{"compound": "Sc₅GeTe₄", "space_group": "No. 87", "method": "r²SCAN", "cell volume (Z = 2) [Å³]": 495.0}
{"compound": "Fe₃Co₂Mn", "space_group": "No. 164", "method": "GGA-PBEsol", "cell volume [Å³]": 65.83, "number of formula units Z": 1, "volume per atom [Å³]": 10.97}
{"compound": "TiAlSi", "space_group": "No. 43", "method": "PET-OMat-S (machine-learned potential)", "cell volume (24 atoms) [Å³]": 366.8}
{"compound": "Hf2N2Se", "space_group": "Immm", "method": "GGA-PBEsol", "cell volume [Å³]": 171.9, "number of formula units Z": 2}
{"compound": "V3RuCN3", "space_group": "P3m1", "method": "SevenNet-l3i5 (machine-learned potential)", "cell volume (Z = 1) [Å³]": 75.69}
{"compound": "Ba₃SrIrO₆", "space_group": "No. 167", "method": "r²SCAN", "cell volume (hexagonal axes, 66 atoms) [Å³]": 1108}
{"compound": "TiNbGe₂Si₂", "space_group": "No. 5", "method": "MACE-MPA-0 (machine-learned potential)", "cell volume [Å³]": 183.9, "number of formula units Z": 2, "volume per atom [Å³]": 15.33}
{"compound": "Ti₆Ru₂Os₇Ge₅", "space_group": "No. 160", "method": "r²SCAN", "cell volume (hexagonal axes, 60 atoms) [Å³]": 849.6}
{"compound": "silver thiophosphate", "space_group": "No. 31", "method": "MACE-MPA-0 (machine-learned potential)", "cell volume [Å³]": 355.5, "number of atoms in the cell": 16}
{"compound": "ThP2Se6", "space_group": "P42/m", "method": "r2SCAN+D4", "cell volume [Å³]": 527.2, "number of formula units Z": 2}
{"compound": "Ti₅V₃N₂", "space_group": "No. 139", "method": "HISS", "cell volume (20 atoms) [Å³]": 263.1}
{"compound": "InAl₃As₄", "space_group": "No. 215", "method": "GGA-PBEsol", "cell volume [Å³]": 192.8, "number of formula units Z": 1}
{"compound": "BC8 germanium", "method": "GFN1-xTB (tight binding)", "cell volume [Å³]": 361.1, "number of atoms in the cell": 16}
{"compound": "MoPI", "space_group": "P63mc", "method": "rev-vdW-DF2", "cell volume (6 atoms) [Å³]": 124.4}
{"compound": "ScGa₂InN₄", "space_group": "No. 65", "method": "MACE-MPA-0 (machine-learned potential)", "cell volume [Å³]": 179.4, "number of formula units Z": 2}
{"compound": "scandium tantalate", "space_group": "No. 65", "method": "LAK", "cell volume [Å³]": 145.8, "number of atoms in the cell": 12}
{"compound": "MgCd₂HgTe₄", "space_group": "No. 111", "method": "HISS", "cell volume (8 atoms) [Å³]": 275.3}
{"compound": "cubic double perovskite barium magnesium tungstate", "method": "HSE", "cell volume (40 atoms) [Å³]": 531.4, "volume per atom [Å³]": 13.29}
{"compound": "TiWIr₆", "space_group": "No. 123", "method": "r²SCAN", "cell volume [Å³]": 115.0, "number of formula units Z": 1}
{"compound": "SrCa₂Zn₂P₄", "space_group": "No. 12", "method": "r²SCAN", "cell volume [Å³]": 382.8, "number of formula units Z": 2}
{"compound": "ordered GaSb₀.₅P₀.₅", "space_group": "No. 115", "method": "r²SCAN", "cell volume [Å³]": 97.16, "number of atoms in the cell": 4}
{"compound": "PtPd4MgGe", "space_group": "P4/mmm", "method": "r²SCAN", "cell volume [Å³]": 110.5, "number of atoms in the cell": 7}
{"compound": "AlSiS₃", "space_group": "No. 162", "method": "LDA", "cell volume (Z = 2) [Å³]": 187.9}
{"compound": "Zn3WO5", "space_group": "P1", "method": "r²SCAN", "cell volume [Å³]": 637.7, "number of formula units Z": 6}
{"compound": "Hf₃VRh₄", "space_group": "No. 139", "method": "PET-OMat-S (machine-learned potential)", "cell volume (Z = 2) [Å³]": 265.6}
{"compound": "Fe3Ge", "space_group": "Fm-3m", "method": "GGA-PBEsol", "cell volume (16 atoms) [Å³]": 178.6, "volume per atom [Å³]": 11.16}
{"compound": "Rb₃Pm₂ErO₆", "space_group": "No. 12", "method": "r²SCAN", "cell volume (Z = 2) [Å³]": 428.6}
{"compound": "ordered Cd₀.₂Mg₀.₈Se", "space_group": "No. 119", "method": "GGA-PBE", "cell volume (20 atoms) [Å³]": 549.2}
{"compound": "antimony telluride", "space_group": "No. 166", "method": "vdW-DF-cx", "cell volume (hexagonal axes) [Å³]": 493.9, "number of atoms in the cell": 15}
{"compound": "In₂GaScN₄", "space_group": "No. 82", "method": "CHGNet 0.3.0 (machine-learned potential)", "cell volume (16 atoms) [Å³]": 234.2}
{"compound": "BiCuSO", "space_group": "P4/nmm", "method": "optB88-vdW", "cell volume [Å³]": 132.7, "number of formula units Z": 2}
{"compound": "Mo₂Zn", "space_group": "No. 164", "method": "HSE03", "cell volume [Å³]": 45.18, "number of atoms in the cell": 3, "volume per atom [Å³]": 15.06}